| Formula | Space group | System | Theory | Result |
|---|---|---|---|---|
| Mg$_{3}$VO$_{4}$ | Pm$\bar{3}$m, no. 221 | temperature: 300, grain: 20 | Boltzmann equation in r2SCAN+U | r2SCAN+U BTE mode-averaged phonon linewidth normalized by frequency at room temperature 0.68 %; proportion of κ$_{lat}$ due to intermode phonon tunnelling at room temperature (Boltzmann transport, r²SCAN+U) 1.31 % |
| PbBiMnO$_{4}$ | P2$_{1}$, no. 4 | - | Boltzmann equation in r2SCAN+U | r2SCAN+U BTE mode-averaged phonon linewidth normalized by frequency at room temperature 10.68 % |